compound & method & valence band offset ΔE_v (positive if lower in InGaZnO₄) [eV] & conduction band offset ΔE_c (positive if lower in InGaZnO₄) [eV] \\
\hline
BAs(110)/InGaZnO₄(112̄0) heterojunction & r²SCAN+rVV10 with HSE06 band edges & 2.46 & 1.23 \\